DFT results

At the r²SCAN level, MgMoO6Y2 (Pmmn, no. 59) shows a cell volume of 261.8 Å³, a number of formula units Z of 2 and a volume per atom of 13.09 Å³. According to GGA-PBEsol, Ba2SnTe3 (C2/c, no. 15) has a conventional cell volume (Z = 4) of 939.0 Å³ and a volume per atom of 39.12 Å³. At the r²SCAN level, CaMg5Sb4 (P-3m1, no. 164) shows a volume of the unit cell of 273.2 Å³ and a number of atoms in the cell of 10. At the r²SCAN level, GePt (P6_3/mmc, no. 194) shows a cell volume V of 68.52 Å³ and a number of formula units Z of 2. According to GGA-PBE, Ga3Li2Ni2Zn (Pn-3m, no. 224) has a unit cell volume of 205.6 Å³ and a number of atoms in the cell of 16. According to SG4, HfS2 (Fd-3m, no. 227) has a cell volume (48 atoms) of 1055 Å³. At the DFT-LDA level, Cu2InO4Sc (P-3m1, no. 164) shows a unit-cell volume (8 atoms) of 102.5 Å³. At the PET-MAD-S 1.6 (machine-learned potential) level, As4Ge2KRb3 (Cm, no. 8) shows a unit cell volume of 664.3 Å³, a number of formula units Z of 2 and a volume per atom of 33.21 Å³. According to r²SCAN+D3(BJ), Si2TaTe2Zr (Imma, no. 74) has a cell volume V of 517.5 Å³ and a number of atoms in the cell of 24. According to r²SCAN, CMgNi2Rh (P4/mmm, no. 123) has a unit cell volume (5 atoms) of 58.05 Å³. At the r²SCAN level, stannite Cu2MnSe4Sn (I-42m, no. 121) shows a unit cell volume (16 atoms) of 379.0 Å³. At the rigid-ion Morse (force field) level, MgZnSnO4 (Imma) shows a volume of the conventional unit cell of 320.8 Å³ and a number of atoms in the cell of 28. According to r²SCAN+D4, I8Nb3 (P3m1, no. 156) has a unit-cell volume (Z = 1) of 368.6 Å³. At the r²SCAN level, CsEu(SO4)2 (P-3) shows a unit cell volume of 219.4 Å³ and a number of atoms in the cell of 12. According to r²SCAN, C2SiTi (P6_3mc, no. 186) has a cell volume (8 atoms) of 93.56 Å³ and a volume per atom of 11.69 Å³. At the GGA-PBEsol level, As3Ga5P2 (R3m, no. 160) shows a unit cell volume (hexagonal axes) of 648.0 Å³ and a number of formula units Z of 3. According to MACE-MPA-0 (machine-learned potential), AlB2-type B2Ta has a volume of the conventional unit cell (Z = 1) of 27.66 Å³. At the r²SCAN level, Tl2SnBr6 (Fm-3m) shows a cell volume V of 1174 Å³ and a number of formula units Z of 4. According to MACE-MPA-0 (machine-learned potential), Sn3Sr (Pm-3m, no. 221) has a cell volume V (4 atoms) of 116.0 Å³. At the HSE level, Ag2HgSe4Si (I-42m, no. 121) shows a volume of the unit cell of 416.2 Å³, a number of atoms in the cell of 16 and a volume per atom of 26.01 Å³. At the MACE-MPA-0 (machine-learned potential) level, Ir3O8Ru (R-3, no. 148) shows a cell volume (hexagonal axes, Z = 3) of 365.2 Å³. According to r²SCAN, MgWPd6 (P4/mmm) has a volume of the conventional unit cell (8 atoms) of 119.9 Å³. At the r²SCAN level, Ag2F6GaPd (P-1, no. 2) shows a unit-cell volume of 132.1 Å³ and a number of atoms in the cell of 10. According to r²SCAN+rVV10, AsBa3P (Cmmm, no. 65) has a cell volume V (Z = 4) of 765.4 Å³. According to r²SCAN, GaRu2V (P4_2/mmc, no. 131) has a conventional cell volume of 214.4 Å³ and a number of atoms in the cell of 16. According to HISS, BiIrTi6 (Pm-3, no. 200) has a unit cell volume of 133.4 Å³ and a number of atoms in the cell of 8. At the r²SCAN level, CdS2Sn (R-3m, no. 166) shows a unit-cell volume (hexagonal axes, Z = 6) of 537.2 Å³. At the r²SCAN level, CsORb (F-43m, no. 216) shows a conventional cell volume (12 atoms) of 340.7 Å³. According to optB86b-vdW, AgCu4Ta (F-43m, no. 216) has a cell volume V (Z = 4) of 319.4 Å³. At the TM level, CrFe2Ir9 (P-3m1, no. 164) shows a volume of the unit cell (Z = 1) of 162.7 Å³. According to r²SCAN, CsLiZrF6 (P312) has a conventional cell volume of 166.2 Å³ and a number of atoms in the cell of 9. At the rev-vdW-DF2 level, B5GaN4P2 (Amm2, no. 38) shows a conventional cell volume (Z = 2) of 292.0 Å³.